| Compound | Theory | Remark | Result |
|---|---|---|---|
| a-Al0.56Zr0.39Ti0.05O1.72 | r2SCAN+rVV10 | a learned potential made the glass | average Z*(Al) 2.95 e; average Z*(O) -2.19 e; average Z*(Ti) 4.50 e; average Z*(Zr) 4.83 e |
| a-Zn0.46Ga0.32Sn0.22O1.38 | r2SCAN+rVV10 | a learned potential made the glass | average Z*(Ga) 2.95 e; average Z*(O) -2.03 e; average Z*(Sn) 3.93 e; average Z*(Zn) 2.15 e |
| amorphous La90Zr10 oxynitride with 39% N | r2SCAN+rVV10 | a learned potential made the glass | average Z*(La) 3.96 e; average Z*(N) -3.44 e; average Z*(O) -2.81 e; average Z*(Zr) 3.93 e |
| a-Zn0.58Sn0.26In0.16Ox | r2SCAN+rVV10 | a learned potential made the glass | average Z*(In) 3.23 e; average Z*(O) -2.08 e; average Z*(Sn) 3.90 e; average Z*(Zn) 2.16 e |
| amorphous In68Sn23Si9 oxide | r2SCAN+rVV10 | a learned potential made the glass | average Z*(In) 3.29 e; average Z*(O) -2.09 e; average Z*(Si) 3.31 e; average Z*(Sn) 4.01 e |
| amorphous hafnium scandium aluminum oxynitride (Sc/(Hf+Sc+Al) = 0.3, Al/(Hf+Sc+Al) = 0.1, N/(N+O) = 0.31) | r2SCAN+rVV10 | a learned potential made the glass | average Z*(Al) 2.92 e; average Z*(Hf) 4.76 e; average Z*(N) -3.10 e; average Z*(O) -2.57 e; average Z*(Sc) 3.76 e |